Simulation summary

Crystal; Space group; System; Theory; Result
Mg₅NpN₅ (magnesium neptunium nitride); C2/m, No. 12; -; r²SCAN; "6d-projected electron count per Np site in the occupied bands 2.1; occupied Np 6d band center relative to the valence band maximum -4.95 eV; 5f-projected electron count per Np site in the occupied bands 3.8; occupied Np 5f band center relative to the valence band maximum -2.37 eV; 2p-projected electron count per N site in the occupied bands 4.4; occupied N 2p band center relative to the valence band maximum -3.50 eV"
K₄Mg₃VF₁₂ (potassium magnesium vanadium fluoride); Im-3m, No. 229; -; r2SCAN+U; "modulus of elasticity in shear 47.3 GPa; elastic modulus (E) 118 GPa; Poisson's ratio ν 0.25; calculated density 3.25 g/cm3; hydrostatic bulk modulus 77.9 GPa; universal anisotropy index A^U 0.14"
Cu₂AuAl intermetallic; Pmmn, No. 59; -; r²SCAN; density of states at the Fermi level with spin-orbit coupling 0.27 per eV per atom
Mg₃ZnGa₃ intermetallic; C2/m, No. 12; (113) surface; PBEsol; surface formation energy 0.8 J m⁻²
WCo5; P-62m; -; r²SCAN; "average W Bader charge 0.63 e; average Co Bader charge -0.13 e"
tin(IV) sulfide; R-3m, No. 166; -; r2SCAN+rVV10; "electron effective mass for density of states calculations 1.8 m_0; conduction-band effective DOS at room temperature 6.2e+19 cm^-3; energy offset of the second conduction band from the first 0.00 eV; hole effective mass 1.3 m_0; density of states effective mass of holes 6.2 m_0; effective density of states in the valence band at room temperature 3.9e+20 cm^-3"
La4PdSn3; Pmm2; -; r²SCAN; "5s-projected electron count per Sn site in the occupied bands 1.3; occupied Sn 5s band centre relative to E_F -7.20 eV; 5p-projected electron count per Sn site in the occupied bands 2.8; occupied Sn 5p band centre relative to E_F -1.93 eV"
ScTaRh₂Bi₂ intermetallic; Pmn2₁, No. 31; -; r²SCAN; "magnitude of the Ta quadrupole coupling constant 198 MHz; highest Ta NQR frequency 38.8 MHz"